## La3MgGaSe7 (space group P63)
r2SCAN+rVV10 results
Se 4p PDOS per atom integrated over occupied states: 4.7
centre of gravity of the occupied Se 4p states with respect to the top of the valence band: -2.07 eV

## Cu2Pt7Pd3 (space group P2/m)
r2SCAN results
Pd 4d PDOS per atom integrated over occupied states: 9.3
occupied Pd 4d band center relative to the Fermi level: -2.66 eV
Pt 5d PDOS per atom integrated over occupied states: 9.0
occupied Pt 5d band center relative to the Fermi level: -3.24 eV
Cu 3d PDOS per atom integrated over occupied states: 9.7
occupied Cu 3d band center relative to the Fermi level: -2.14 eV

## Ruddlesden-Popper SnBa2O4
r2SCAN results
O 2p PDOS per atom integrated over occupied states: 5.3
centre of gravity of the occupied O 2p states with respect to the top of the valence band: -1.34 eV

## Fe2B7 (space group Pbam)
r2SCAN results
Fe 3d PDOS per atom integrated over occupied states: 6.8
occupied Fe 3d band center relative to the Fermi level: -2.93 eV
B 2p PDOS per atom integrated over occupied states: 2.5
occupied B 2p band center relative to the Fermi level: -6.25 eV

## In2VTi3 (space group P-3m1)
r2SCAN results
Ti 3d PDOS per atom integrated over occupied states: 2.9
occupied Ti 3d band center relative to the Fermi level: -1.47 eV
V 3d PDOS per atom integrated over occupied states: 3.8
occupied V 3d band center relative to the Fermi level: -1.61 eV
In 5s PDOS per atom integrated over occupied states: 1.2
occupied In 5s band center relative to the Fermi level: -6.39 eV

## GaCo2Sc2 (space group Immm)
r2SCAN results
Sc 3d PDOS per atom integrated over occupied states: 1.9
occupied Sc 3d band center relative to the Fermi level: -1.87 eV
Co 3d PDOS per atom integrated over occupied states: 7.9
occupied Co 3d band center relative to the Fermi level: -1.80 eV
Ga 4s PDOS per atom integrated over occupied states: 1.3
occupied Ga 4s band center relative to the Fermi level: -7.00 eV

## BeKCl3 (space group C2/m)
r2SCAN+rVV10 results
K 3p PDOS per atom integrated over occupied states: 6.0
centre of gravity of the occupied K 3p states with respect to the top of the valence band: -11.23 eV
Cl 3p PDOS per atom integrated over occupied states: 5.5
centre of gravity of the occupied Cl 3p states with respect to the top of the valence band: -1.35 eV

## GaSc6As2S3 (space group C2/m)
r2SCAN results
Sc 3d PDOS per atom integrated over occupied states: 1.9
occupied Sc 3d band center relative to the Fermi level: -3.01 eV
Ga 4s PDOS per atom integrated over occupied states: 1.3
occupied Ga 4s band center relative to the Fermi level: -6.27 eV
Ga 4p PDOS per atom integrated over occupied states: 2.6
occupied Ga 4p band center relative to the Fermi level: -1.50 eV

## Bi3SbSe3 (space group P21/m)
r2SCAN+rVV10 results
Bi 6s PDOS per atom integrated over occupied states: 1.9
centre of gravity of the occupied Bi 6s states with respect to the top of the valence band: -10.61 eV
Bi 6p PDOS per atom integrated over occupied states: 2.5
Sb 5s PDOS per atom integrated over occupied states: 1.7
centre of gravity of the occupied Sb 5s states with respect to the top of the valence band: -8.82 eV
Sb 5p PDOS per atom integrated over occupied states: 3.5

## AlZn2La8 (space group C2/m)
r2SCAN results
Al 3p PDOS per atom integrated over occupied states: 2.0
occupied Al 3p band center relative to the Fermi level: -1.40 eV

## In5Zn3La4 (space group Pm)
r2SCAN results
In 5s PDOS per atom integrated over occupied states: 1.2
occupied In 5s band center relative to the Fermi level: -5.91 eV
In 5p PDOS per atom integrated over occupied states: 2.4
occupied In 5p band center relative to the Fermi level: -2.12 eV

## Pt9Mn2Mg (space group P4/mmm)
r2SCAN results
Mn 3d PDOS per atom integrated over occupied states: 5.5
occupied Mn 3d band center relative to the Fermi level: -2.91 eV
Pt 5d PDOS per atom integrated over occupied states: 9.0
occupied Pt 5d band center relative to the Fermi level: -3.43 eV